At the LDA level, wurtzite cadmium monosulfide shows a unit cell volume (Z = 2) of 96.30 Å³ and a volume per atom of 24.07 Å³.